Computed values

When hole-type charge carriers in spinel zinc gallium oxide is calculated with PBEsol on HSE06 bands (remark: The mobility isn't shown to be converged with the carriers' mesh of wavevectors; Its two meshes differ by a factor of 1.5 or more, so the mobility and what follows from it may be far off; The power factor isn't converged with the carriers' mesh of wavevectors), the drift mobility at 300 K is 9.7 cm2/V·s, the density-of-states-weighted mobility at 300 K is 410 cm2/V·s, the D(300 K) is 0.25 cm²/s, the transport relaxation time τ at 300 K is 11 fs, the conductivity effective mass at 300 K is 1.9 m0 and the total DOS mass md* at T = 300 K is 12 m0.
When K2CdSn (Cmcm) (at 300 K) is calculated with r²SCAN, the median mean free path (MFP) of heat-conducting phonons is 13 nm, the thermal-conductivity-weighted median phonon group velocity is 1.4 km s⁻¹ and the median lifetime of the phonons responsible for heat conduction is 7.7 ps.
When SrCo4Ga8 (I4/mmm) is calculated with r²SCAN, the ⟨V_Bader⟩(Sr) is 16.5 Å^3, the ⟨V_Bader⟩(Co) is 13.4 Å^3 and the ⟨V_Bader⟩(Ga) is 15.5 Å^3.
When scandium substituting for zinc in B4 zinc monoxide (in the growth that favours it most) is calculated with r2SCAN with HSE06 band edges (remark: further charges may be stable), the defect formation energy E^f for a mid-gap Fermi level is -0.55 eV.
We ran r²SCAN on MgTa₂S₄ (Imm2) and found that its hull distance is 50 meV/atom, its cohesive energy of the solid is 5.54 eV per atom, its crystallographic density Dx is 6.66 g/cm3 and its formation enthalpy with spin-orbit coupling is -1.323 eV per atom.
When Sc₂Zn₃In₃ (Pmmm) is calculated with r²SCAN (remark: metallic, and in good metals electrons carry most of the heat), the B/G is 1.61, the compressional wave velocity is 4.56 km s⁻¹, the speed of sound (transverse waves) is 2.66 km s⁻¹, the mean sound velocity vm is 2.95 km s⁻¹, the T_Debye is 327 K and the minimum lattice thermal conductivity κ_min is 0.76 W m-1 K-1.
We ran r²SCAN on Cs₂CuF₅ (P4/mmm) and found that its minimum copper–fluorine bond distance d_min is 1.88 Å and its minimum cesium–fluorine bond distance d_min is 3.07 Å.
When SrSn₅ (Immm) is calculated with r²SCAN (remark: metallic, and in good metals electrons carry most of the heat), the B/G is 2.08, the compressional wave velocity is 3.32 km s⁻¹, the speed of sound (transverse waves) is 1.79 km s⁻¹, the mean sound velocity vm is 2.00 km s⁻¹, the T_Debye is 193 K and the minimum lattice thermal conductivity κ_min is 0.40 W m-1 K-1.
When the neutral scandium vacancy (16-fold site) in Sc₃Ni₇B₂ (C2/m) (36-atom cell) is calculated with LDA, the N(E) within ~0.4 eV of EF is 0.550 states/eV per atom.
When the (011̄8) surface of Ac₂MgGeO₆ (R32) is calculated with r²SCAN, the surface energy per unit area is 1.25 J m-2.
We ran r2SCAN+U on FeGaF6 (R-3) and found that its mean Fe on-site force constant is 331 N/m, its mean Ga on-site force constant is 356 N/m and its mean F on-site force constant is 142 N/m.
We ran r²SCAN on VMn₂Ru (F4̄3m) and found that its density of states at the Fermi level is 0.87 per eV per atom.